| crystal | space group | system | theory | theoretical bandgap energy [eV] | experiment |
|---|---|---|---|---|---|
| Mn5Ir | Amm2 | on the lattice of Mn5Ni | LAK | 0.00 | - |
| orthorhombic Cu$_2$Ni | Cmmm | in the NiAu$_2$ lattice | DFT-r2SCAN | 0.00 | - |
| cubic B$_3$Ba$_4$N$_6$Na | Im$\bar{3}$m | - | DFT-HSE06 | 3.13 | - |
| La2NiO4 | I4/mmm | - | DFT-HSE06 | 2.63 | band gap 4.0 eV (K2NiF4 type) |